PBEsol+DMFT gives a (0 0 1)-oriented orthorhombic CoGe surface (Pnma) (6.0-Å-thick slab) an electronic heat capacity coefficient γ of 4.154 mJ/(mol K²).
PBEsol+DMFT gives cubic Co4IrZr (F-43m) an electronic heat capacity coefficient γ of 93.42 mJ/(mol K²).
r2SCAN gives monoclinic Au2Pd4Ti (C2/m) an energy above hull of 43 meV/atom, a cohesive energy of 4.38 eV/atom, a states at Fermi level of 0.65 per eV per atom, an unenhanced Sommerfeld coefficient of 10.64 mJ/(mol K²), a density of 13.18 g/cm³ and a formation energy with spin-orbit coupling of -0.394 eV/atom.
PBEsol+DMFT predicts that a (1 1 0)-oriented tetragonal Co4Pt surface (I4/m) (8.0-Å-thick slab) has an electronic heat capacity coefficient γ of 126.55 mJ/(mol K²).
r2SCAN+rVV10 predicts that monoclinic Cs2PaS4Y (P2/m) has an energy above hull of 30 meV/atom, a cohesive energy of 5.07 eV/atom, a states at Fermi level of 0.52 per eV per atom, an unenhanced Sommerfeld coefficient of 9.92 mJ/(mol K²), a density of 5.12 g/cm³ and a formation energy with spin-orbit coupling of -1.932 eV/atom.
r2SCAN predicts that Ba2AgScO4 (P4/mmm) has a vibrational entropy (50 K) of 27.2 J/(mol K), a vibrational entropy (100 K) of 80.0 J/(mol K), a vibrational entropy (200 K) of 167.2 J/(mol K), a vibrational entropy (298 K) of 231.2 J/(mol K), a vibrational entropy (600 K) of 359.2 J/(mol K) and a vibrational entropy (1000 K) of 458.4 J/(mol K).
r2SCAN gives orthorhombic Pd5Pt2Ta (Pbam) an energy above hull of 5 meV/atom, a cohesive energy of 5.38 eV/atom, a states at Fermi level of 0.65 per eV per atom, an unenhanced Sommerfeld coefficient of 12.32 mJ/(mol K²), a density of 15.08 g/cm³ and a formation energy with spin-orbit coupling of -0.394 eV/atom.
r2SCAN predicts that trigonal As2CrZr (P-3m1) has an energy above hull of 15 meV/atom, a cohesive energy of 4.58 eV/atom, a states at Fermi level of 0.38 per eV per atom, an unenhanced Sommerfeld coefficient of 3.56 mJ/(mol K²) and a density of 6.48 g/cm³.
r2SCAN+rVV10 gives tetragonal AsKMg (P4/nmm) an isochoric heat capacity (50 K) of 23.1 J/(mol K), an isochoric heat capacity (100 K) of 48.6 J/(mol K), an isochoric heat capacity (200 K) of 66.0 J/(mol K), an isochoric heat capacity (298 K) of 70.5 J/(mol K), an isochoric heat capacity (600 K) of 73.8 J/(mol K) and an isochoric heat capacity (1000 K) of 74.4 J/(mol K).
In experiments on Au (fcc, Fm-3m), the heat capacity is 25.7 J/(mol K) (293 K). a learned potential, harmonic, at constant volume, on a structure that the potential relaxed and DFT didn't gives orthorhombic Au (Cmcm) a harmonic heat capacity at 298 K by a learned potential of 24.4 J/(mol K).
r2SCAN predicts that tetragonal AuB2Ir2 (I4/mmm) has an energy above hull of 49 meV/atom, a cohesive energy of 6.17 eV/atom, a states at Fermi level of 0.25 per eV per atom, an unenhanced Sommerfeld coefficient of 3.00 mJ/(mol K²), a density of 16.47 g/cm³ and a formation energy with spin-orbit coupling of -0.148 eV/atom.
r2SCAN+rVV10, harmonic, at constant volume predicts that orthorhombic AlCuSeTe (I212121) has a harmonic heat capacity at 298 K by r2SCAN of 92.8 J/(mol K).
r2SCAN predicts that Rb2MnMoN4 (C2) has an energy above hull of 57 meV/atom, a cohesive energy of 4.17 eV/atom, a states at Fermi level of 0.12 per eV per atom, an unenhanced Sommerfeld coefficient of 2.24 mJ/(mol K²) and a density of 4.42 g/cm³.
As measured, AsCrO4 (phase not stated) has a heat capacity of 119.1 J/(mol K) (298.15 K). r2SCAN+U predicts that β-AsCrO4 has an isochoric heat capacity (50 K) of 9.6 J/(mol K), an isochoric heat capacity (100 K) of 34.8 J/(mol K), an isochoric heat capacity (200 K) of 78.0 J/(mol K), an isochoric heat capacity (298 K) of 103.8 J/(mol K), an isochoric heat capacity (600 K) of 133.8 J/(mol K) and an isochoric heat capacity (1000 K) of 143.4 J/(mol K).
r2SCAN gives monoclinic Cu4FeGe2S7 (C2) a vibrational entropy (50 K) of 45 J/(mol K), a vibrational entropy (100 K) of 136 J/(mol K), a vibrational entropy (200 K) of 298 J/(mol K), a vibrational entropy (298 K) of 417 J/(mol K), a vibrational entropy (600 K) of 648 J/(mol K) and a vibrational entropy (1000 K) of 823 J/(mol K).
PBEsol+DMFT gives Ta2NiSi2 (C2/m) an electronic heat capacity coefficient γ of 2.420 mJ/(mol K²).
PBEsol+DMFT gives orthorhombic BiCuPdSSe (Cmc21) an electronic heat capacity coefficient γ of 7.495 mJ/(mol K²).
r2SCAN gives Ca5YPt6 (Cmmm) an energy above hull of 27 meV/atom, a cohesive energy of 5.06 eV/atom, a states at Fermi level of 0.18 per eV per atom, an unenhanced Sommerfeld coefficient of 5.2 mJ/(mol K²), a density of 9.66 g/cm³ and a formation energy with spin-orbit coupling of -0.949 eV/atom.
r2SCAN gives tetragonal Al2CaIrPt (P4/nmm) an energy above hull of 35 meV/atom, a cohesive energy of 5.41 eV/atom, a states at Fermi level of 0.36 per eV per atom, an unenhanced Sommerfeld coefficient of 4.25 mJ/(mol K²), a density of 8.69 g/cm³ and a formation energy with spin-orbit coupling of -0.978 eV/atom.
PBEsol+DMFT gives Co9ZnGa2 (P4/mmm) (-3% biaxial strain in the (001) plane) an electronic heat capacity coefficient γ of 142.6 mJ/(mol K²).
r2SCAN predicts that rhombohedral Ba3O6RhSr (R-3c) has a vibrational entropy (50 K) of 28 J/(mol K), a vibrational entropy (100 K) of 89 J/(mol K), a vibrational entropy (200 K) of 205 J/(mol K), a vibrational entropy (298 K) of 294 J/(mol K), a vibrational entropy (600 K) of 471 J/(mol K) and a vibrational entropy (1000 K) of 607 J/(mol K).
PBEsol+DMFT predicts that hexagonal BaRh2Sn (P63/mmc) has an electronic heat capacity coefficient γ of 7.372 mJ/(mol K²).
r2SCAN predicts that Ru2TaAl (P4/mmm) has an energy above hull of 77 meV/atom, a cohesive energy of 6.79 eV/atom, a states at Fermi level of 0.09 per eV per atom, an unenhanced Sommerfeld coefficient of 0.80 mJ/(mol K²), a density of 11.74 g/cm³ and a formation energy with spin-orbit coupling of -0.760 eV/atom.
PBEsol+DMFT predicts that Mo2Si3C5 (R3m) (-1.5% uniaxial strain along [0001]) has an electronic heat capacity coefficient γ of 7.12 mJ/(mol K²).
r2SCAN+U predicts that Cs2KMoF6 (Fm-3m) has a vibrational entropy (50 K) of 63 J/(mol K), a vibrational entropy (100 K) of 150 J/(mol K), a vibrational entropy (200 K) of 275 J/(mol K), a vibrational entropy (298 K) of 361 J/(mol K), a vibrational entropy (600 K) of 526 J/(mol K) and a vibrational entropy (1000 K) of 651 J/(mol K).
r2SCAN gives trigonal Ge6Nb10S (P-31m) an energy above hull of 2 meV/atom, a cohesive energy of 5.95 eV/atom, a states at Fermi level of 0.46 per eV per atom, an unenhanced Sommerfeld coefficient of 18.4 mJ/(mol K²) and a density of 8.30 g/cm³.
r2SCAN+rVV10 predicts that HgCdS2 (Pna21) has a vibrational entropy (50 K) of 38.8 J/(mol K), a vibrational entropy (100 K) of 74.0 J/(mol K), a vibrational entropy (200 K) of 126.4 J/(mol K), a vibrational entropy (298 K) of 162.4 J/(mol K), a vibrational entropy (600 K) of 229.6 J/(mol K) and a vibrational entropy (1000 K) of 280.0 J/(mol K).
r2SCAN predicts that orthorhombic PdYZn (Cmcm) has an energy above hull of 20 meV/atom, a cohesive energy of 3.98 eV/atom, a states at Fermi level of 0.50 per eV per atom, an unenhanced Sommerfeld coefficient of 3.57 mJ/(mol K²) and a density of 7.44 g/cm³.
r2SCAN predicts that monoclinic InIrTi (C2/m) has an energy above hull of 79 meV/atom, a cohesive energy of 5.32 eV/atom, a states at Fermi level of 0.58 per eV per atom, an unenhanced Sommerfeld coefficient of 4.14 mJ/(mol K²), a density of 10.44 g/cm³ and a formation energy with spin-orbit coupling of -0.579 eV/atom.
r2SCAN+U predicts that orthorhombic Ni2NpO8Pd (Cmmm) has an energy above hull of 92 meV/atom, a states at Fermi level of 0.39 per eV per atom, an unenhanced Sommerfeld coefficient of 11.2 mJ/(mol K²), a density of 7.35 g/cm³ and a formation energy with spin-orbit coupling of -1.542 eV/atom.
PET-OMAD-S (machine-learned potential) predicts that cubic AsAuBa2 (Fm-3m) has a lowest optical phonon at the zone centre (negative if imaginary) of 53.72 cm⁻¹, a mean linear thermal expansion coefficient at 300 K of 20.49 10⁻⁶/K, a mean Grüneisen parameter at 300 K of 1.769, a heat capacity at constant pressure at 300 K of 101.80 J/(mol K) and an entropy at 298.15 K of 214.12 J/(mol K).
r2SCAN gives tetragonal AlFe2Rh4Zn (P4/mmm) an energy above hull of 0.0 meV/atom, a cohesive energy of 5.12 eV/atom, a states at Fermi level of 0.10 per eV per atom, an unenhanced Sommerfeld coefficient of 1.84 mJ/(mol K²) and a density of 9.64 g/cm³.